Calculated properties

- BaCl₅Ni [Immm, orthorhombic]: r2SCAN+U+rVV10 shifted to the HSE06 gap static refractive index n(0) 2.21, high-frequency dielectric constant ε∞ 4.88, refractive index at 589 nm 2.45, birefringence in the long-wavelength limit 0.369, Δn(589 nm) 0.939, photon energy hν at the 1 per micron onset of direct absorption 1.70 eV